Calculated properties

CHGNet 0.3.0 (machine-learned potential) run on SbTaO4 [Cmmm] finished: volume of the conventional unit cell (12 atoms) = 166.7 Å³
MACE-MPA-0 (machine-learned potential) run on CHf2In MAX phase finished: cell volume (8 atoms) = 141.8 Å³
r²SCAN+rVV10 run on Bi2O4Sr [I4/mmm] finished: conventional cell volume (Z = 2) = 243.7 Å³, volume per atom = 17.41 Å³
HSE06 run on AlGa3N2Sb2 [Pmm2] finished: conventional cell volume = 147.8 Å³, number of atoms in the cell = 8
optB88-vdW run on zinc-blende GaN [F-43m] finished: volume of the conventional unit cell = 94.99 Å³, number of formula units Z = 4, volume per atom = 11.87 Å³
r²SCAN+rVV10 run on AsLaMnO6 [P312] finished: cell volume V (Z = 1) = 109.2 Å³
LDA run on PtS4Se2Sn2 [P3m1] finished: volume of the unit cell = 189.1 Å³, number of formula units Z = 1
LAK run on HKO [P2_1/c] finished: volume of the conventional unit cell (12 atoms) = 163.4 Å³, volume per atom = 13.62 Å³
LDA run on Rh finished: volume of the unit cell (4 atoms) = 53.20 Å³
SevenNet-l3i5 (machine-learned potential) run on Heusler-type Mn3Si finished: unit cell volume = 179.0 Å³, number of atoms in the cell = 16
HISS run on CdNiRhSc [F-43m] finished: unit-cell volume (16 atoms) = 249.4 Å³, volume per atom = 15.59 Å³
r²SCAN+SOC run on Ta2VB4 [Immm] finished: volume of the conventional unit cell = 137.3 Å³, number of formula units Z = 2
r²SCAN run on Ba24BiO60Sc23 [Pm] finished: unit cell volume = 1700 Å³, number of formula units Z = 1
PET-OMat-S (machine-learned potential) run on GeMn2O6Zn [R3] finished: cell volume (hexagonal axes, Z = 3) = 318.3 Å³, volume per atom = 10.61 Å³
r²SCAN run on LaRuGe [P4/nmm] finished: unit cell volume (6 atoms) = 133.2 Å³
PBEsol run on AlCa3O [Pm-3m] finished: unit-cell volume = 109.8 Å³, number of formula units Z = 1
PBEsol run on Ni6TaV2Zn3 [Cmmm] finished: volume of the conventional unit cell (24 atoms) = 284.8 Å³
SevenNet-0 (machine-learned potential) run on BaZrHf2O7 [C2] finished: conventional cell volume (22 atoms) = 302.1 Å³
optB88-vdW+U run on Pt2ScZn2 [P4/mmm] finished: cell volume V = 85.60 Å³, number of formula units Z = 1
PBEsol run on CdO3S [P2_1/m] finished: cell volume V (Z = 2) = 125.5 Å³
PBEsol run on AsN6PZn4 [Cm] finished: unit cell volume (24 atoms) = 261.5 Å³, volume per atom = 10.90 Å³
PBEsol run on Cr2GaN MAX phase finished: cell volume V (8 atoms) = 87.20 Å³, volume per atom = 10.90 Å³
r²SCAN run on wurtzite AlP [P6_3mc] finished: unit-cell volume = 82.25 Å³, number of formula units Z = 2, volume per atom = 20.56 Å³
PBEsol run on Ge2Hf2NbTa [Immm] finished: unit-cell volume = 214.1 Å³, number of formula units Z = 2
r²SCAN run on CrFe8MoRh2 [P-4m2] (remark: doubtful) finished: volume of the conventional unit cell (12 atoms) = 154.5 Å³, volume per atom = 12.88 Å³
PBEsol run on MnCoSi [P-62m] finished: unit-cell volume (9 atoms) = 103.2 Å³
PBEsol run on FeGa3Sc3Sn2 [P-62m] finished: volume of the conventional unit cell (9 atoms) = 167.7 Å³
HISS run on MoSe3 [P2_1/c] finished: unit-cell volume (32 atoms) = 708.1 Å³
PBEsol run on C3Ga2Sc5 [R-3m] finished: unit cell volume (hexagonal axes) = 483.3 Å³, number of atoms in the cell = 30, volume per atom = 16.11 Å³
HSE06 run on CdKSnTe4Tl [I222] finished: cell volume = 552.3 Å³, number of atoms in the cell = 16
r²SCAN run on PdPt2Cu5 [I4/mmm] finished: cell volume V (16 atoms) = 207.0 Å³
r²SCAN run on IrNd3O7 [Pm] finished: conventional cell volume = 310.0 Å³, number of atoms in the cell = 22, volume per atom = 14.09 Å³